DFT results

Within r2SCAN meta-GGA, CuSc2NpO8 (C2/m, No. 12) is found to have an electron density of states mass of 1.4 m_e, an effective density of conduction states at 300 K of 4.2e+19 per cm³, a distance to the next conduction band of 0.15 eV, a hole mass of 2.9 m_e, a hole density of states mass of 4.8 m_e and an effective density of valence states at 300 K of 2.6e+20 per cm³. Within r²SCAN+rVV10, C8H10BaN2O7 (C2/c, No. 15) is found to have an electron density of states mass of 4.4 m_e, an effective density of conduction states at 300 K of 2.3e+20 per cm³, a distance to the next conduction band of 0.10 eV, a hole mass of 3.1 m_e, a hole density of states mass of 2.7 m_e and an effective density of valence states at 300 K of 1.1e+20 per cm³.